Computed values

| compound | symmetry | method | bulk modulus [GPa] |
|---|---|---|---|
| Ba3WO6 | P2_1/c | r2SCAN | 104 |
| Ni2PtAu9 | C2/m | PET-OMat-S (machine-learned potential) | 148 |
| SrAl2HfO6 | R3 | HISS | 179 |
| V5Si3 | I4/mcm | PBEsol | 208 |